| Compound | Symmetry | Functional | Result |
|---|---|---|---|
| Mg2Cu3Si | P63/mmc | PET-MAD-S 1.6 (machine-learned potential) | unit-cell volume (12 atoms) 167.7 Å³ |
| CaIrZn | C2/m | r2SCAN meta-GGA | unit-cell volume (Z = 4) 246.7 Å³ |